Calculations on B4OsY (Pbam) with DFT-r2SCAN yield an average Y Bader charge of 1.81 e, an average Os Bader charge of -0.09 e and an average B Bader charge of -0.43 e.
With r2SCAN+U+rVV10, we obtain for Cl12Cu4RbSr3 (R32) an average Rb Bader charge of 0.89 e, an average Sr Bader charge of 1.63 e, an average Cu Bader charge of 0.72 e and an average Cl Bader charge of -0.72 e.
With DFT-r2SCAN, we obtain for BaPd10Y (Pmmm) an average Ba Bader charge of 1.31 e, an average Y Bader charge of 1.91 e and an average Pd Bader charge of -0.32 e.
With DFT-r2SCAN, we obtain for NiFe2Se4 (C2/m) an average Ni Bader charge of 0.54 e, an average Fe Bader charge of 0.79 e and an average Se Bader charge of -0.53 e.
With DFT-r2SCAN, we obtain for Cu2PtY8 (C2/m) an average Y Bader charge of 1.08 e, an average Pt Bader charge of -3.37 e and an average Cu Bader charge of -2.64 e.
With DFT-r2SCAN, we obtain for YCo2In (Pmma) an average Y Bader charge of 1.57 e, an average Co Bader charge of -0.43 e and an average In Bader charge of -0.72 e.
Calculations on AuBrK4O (Cmcm) with r2SCAN+rVV10 yield an average K Bader charge of 0.79 e, an average Au Bader charge of -0.83 e, an average O Bader charge of -1.49 e and an average Br Bader charge of -0.85 e.
With r2SCAN+rVV10, we obtain for BiCs3Se6Y2 (C2/m) an average Cs Bader charge of 0.77 e, an average Y Bader charge of 1.98 e, an average Bi Bader charge of 1.20 e and an average Se Bader charge of -1.25 e.
With DFT-r2SCAN, we obtain for U (Cmcm) an average U Bader charge of 0.00 e.
With r2SCAN+rVV10, we obtain for CsPaS3 (Pm-3m) an average Cs Bader charge of 0.82 e, an average Pa Bader charge of 2.35 e and an average S Bader charge of -1.06 e.
Calculations on F6MoTlZn (Imma) with r2SCAN+U yield an average Tl Bader charge of 0.90 e, an average Zn Bader charge of 1.54 e, an average Mo Bader charge of 2.18 e and an average F Bader charge of -0.77 e.
With DFT-r2SCAN, we obtain for Rh2PdPt (P4mm) an average Rh Bader charge of 0.09 e, an average Pd Bader charge of 0.01 e and an average Pt Bader charge of -0.19 e.
Calculations on FeNi14Rh (Amm2) with DFT-r2SCAN yield an average Fe Bader charge of 0.56 e, an average Ni Bader charge of -0.01 e and an average Rh Bader charge of -0.44 e.
With DFT-r2SCAN, we obtain for Mn2NbZr (P4/mmm) an average Zr Bader charge of 0.94 e, an average Nb Bader charge of 0.36 e and an average Mn Bader charge of -0.65 e.
Calculations on Na2CuSbS3 (P21/c) with DFT-r2SCAN yield an average Na Bader charge of 0.87 e, an average Cu Bader charge of 0.42 e, an average Sb Bader charge of 1.12 e and an average S Bader charge of -1.09 e.
Calculations on Sr3Zn8Al3 (Immm) with DFT-r2SCAN yield an average Sr Bader charge of 1.31 e, an average Zn Bader charge of -0.58 e and an average Al Bader charge of 0.22 e.